compound, space group, case, measured, method, remark, result
Sr2PdAgIn4, Amm2, -, -, r²SCAN, -, volume-normalized absorption cross section of a small nanosphere in water (400–700 nm) 17 μm²/μm³; volume-normalized absorption cross section of a small nanosphere in water (700–1350 nm) 6.2 μm²/μm³
SrCu4Al6, P-6m2, -, -, r²SCAN, -, ρ × λ (worst axis) 26.4 ×10⁻¹⁶ Ω m²
Co2GaSe4, Fd-3m, -, -, r²SCAN, -, bulk modulus K 90 GPa
Rb2LiSbS4, Fddd, -, -, r2SCAN+rVV10, -, m*_DOS (electrons) 0.60 m_e; effective density of states at the conduction band edge at room temperature 1.2e+19 per cm³; ΔE to next CB 0.09 eV; m_h 1.7 m_e; valence band DOS mass 2.9 m_e; N_v at room temperature 1.2e+20 per cm³
C12H10Br2CdN2O4, P-1, -, -, MS2, -, calculated band gap 2.51 eV
Pb4EuSb3O13, Cm, -, -, r²SCAN, -, net magnetic moment μ 0.29 μB per atom
Sc6Te2S, C2/m, -, -, r²SCAN, -, electronic density of states N(E_F) with SO coupling 0.71 per eV per atom
SrCaMg2Hg4Al4, C2/m, -, -, GGA-PBEsol, -, V/N 22.1 Å^3/atom
LiTlY2S4, Cmcm, -, -, r2SCAN shifted to the HSE06 gap, -, refractive index n_a at 589 nm 2.58; index of refraction for b-polarized light (589 nm) 2.59; index of refraction along c at a wavelength of 589 nm 2.53
MgSnSe2, R-3m, -, -, r2SCAN0, -, calculated minimum direct band gap 1.667 eV
C4H6Cl10Ge4, P-1, "under uniaxial strain of +1% in the [010] direction, other dimensions fixed", -, r2SCAN+D3(BJ), -, E_strain 0.052 meV/atom; tension-positive uniaxial stress 0.131 GPa
AlB2-type YSi2, -, Zr in dilute solid solution, -, r²SCAN, it replaces Y, enthalpy of dissolution per solute atom at saturation 0.98 eV; solute misfit volume -7.8 Å³ per solute atom
HfNi2B4, Immm, -, -, r²SCAN, -, shortest B–B distance 1.78 Å; minimum nickel–boron bond distance d_min 2.03 Å; minimum hafnium–boron bond distance d_min 2.42 Å
Mg3Sn5, P4/mmm, -, -, r²SCAN, -, bare Drude plasma energy 8.11 eV; minimum unscreened plasma energy over polarizations 5.68 eV; lowest plasmon frequency 13.06 eV; Q_LSP (−ε′/ε″) at 633 nm 1.5; solar absorptance of an opaque sample 15 %; visible light transmittance of a 10 nm film 15 %
Li2SrSiO4, P3121, calculated at 600 K, -, r²SCAN, -, κ_L 2.2 W m-1 K-1; lattice thermal conductivity κ_pure of isotopically pure material 2.2 W m-1 K-1; κ_lat (grain size 100 nm) 1.9 W m-1 K-1; lattice heat diffusivity 0.66 mm²/s; isochoric heat capacity Cv 3.29 MJ/(m³ K); heat-capacity-weighted anharmonic linewidth-to-frequency ratio in percent 4.4
MgS, R3m, -, "MgS (Fm-3m): cohesive energy = 739 kJ/mol (heats of formation); MgS (cubic, Fm-3m): density = 2.68 g/cm³ (theoretical density)", r²SCAN, -, E_hull 24 meV/atom; cohesive energy of the solid 3.98 eV/atom; crystallographic density D_x 2.06 g/cm³
LiN3, R-3m, -, LiN3 (C2/m): density = 1.83 g/cm³ (298 K), HSE, -, crystallographic density D_x 1.815 g/cm³; nearest-neighbor distance averaged over all atoms 1.442 Å; a-axis lattice constant 3.297 Å; c lattice constant 14.28 Å; average distance from the Li site to its 6 nearest neighbors 2.255 Å
"LuSi/Si (111) contact, with segregated Ga", -, -, -, r²SCAN, -, interface energy E_int 0.86 J/m2
Sr2RhCu3Sn4, P-4m2, -, -, r²SCAN, -, ρ × λ (worst axis) 63.2 ×10⁻¹⁶ Ω m²
AuAlSe2, P42/m, -, -, r²SCAN, -, ΔH_f -0.64 eV/atom
CdSe (10-10) surface, P63mc, "CdSe termination above Cd2Se2, from the bulk band edges", "CdSe (wurtzite, P63mc): surface electron affinity = 4.95 eV (300 K)", r2SCAN+rVV10, -, surface electron affinity 5.05 eV
KCdPuCl6, P-31c, -, -, r2SCAN+rVV10, -, m*_DOS (electrons) 18 m_e; effective density of states at the conduction band edge at room temperature 1.9e+21 per cm³; energy offset of the next same-spin conduction band 0.00 eV; energy of the opposite-spin conduction band minimum above the CBM 1.49 eV; valence band DOS mass 25 m_e; N_v at room temperature 3.1e+21 per cm³
Ba3NdIrO6, R-3c, -, -, r²SCAN, 4f levels left out, E_hull 0.0 meV/atom; crystallographic density D_x 7.66 g/cm³; ΔE_f with SOC -2.633 eV/atom
Ag2HgGeSe3S, Cm, positive charge carriers (holes), -, r2SCAN+SOC, "The undoped crystal's own electrons and holes change the coefficient by 10 μV/K or more up to 10¹⁹ per cm³ at 600 K and up to 10²⁰ at 900 K, and the second set's often at heavier doping and lower temperature too. Those values, of which some even have their sign reversed, hang on the gap, and on giving electrons and holes the same relaxation time. r2SCAN usually makes a gap too narrow. HSE06 gives these bands a gap of 0.82 eV", maximum PF/τ at room temperature 13 ×10¹⁰ W/(m K² s); maximum PF/τ at 600 K 36 ×10¹⁰ W/(m K² s); maximum PF/τ at 900 K 54 ×10¹⁰ W/(m K² s)
Ga4BAs5, I-4m2, -1% uniaxial strain along [100], -, revPBE0, -, V/N 21.0 Å^3/atom
ZrO2, P42/nmc, interstitial Mo atom, -, r2SCAN with HSE06 band edges, further charges may be stable, no. of unpaired electrons for defect charge +6 0.00; no. of unpaired electrons for defect charge +5 1; no. of unpaired electrons for defect charge +3 1; no. of unpaired electrons for defect charge +2 0.00
Zr2Ru3Sb2, R3m, "(01-15) surface, ending in Ru over Zr and Ru and, on the other side, ending in Sb over Ru", -, r²SCAN, -, average surface formation energy 2.00 J/m2; directionally averaged mean tensile surface stress f 1.4 N/m
C6H4N4O3Zn, P21/c, "vacant N site, 4e site (0.36, 0.02, 0.89)", -, HSE, further charges may be stable, transition level ε(0/+1) measured from the VBM 3.39 eV; transition level ε(0/+1) measured down from the CBM 0.84 eV
Pd2BiAs, R-3m, -, -, r²SCAN, -, magnitude of the As quadrupole coupling constant 77.9 MHz; highest zero-field quadrupole resonance frequency of the As nuclei 38.9 MHz
C14 ReBe2 (10-10) surface, -, a half layer of Be termination above 2 Be and Re2Be, -, r²SCAN, -, surface energy 3.14 J/m2
MnSeO4, Cmcm, -, "ordered moment = 4.76 μB (α, NiSO4 type, for Mn, 5 K, neutron diffraction)", r²SCAN, -, harmonic mean of the directional hole effective masses 1.139 m_e; maximum site-projected spin moment 4.556 Bohr magnetons
BaSrMnSe3, Pnma, -, -, r2SCAN+rVV10, -, second-order elastic constant C44 21.3 GPa; second-order elastic constant C55 27.7 GPa; second-order elastic constant C66 24.8 GPa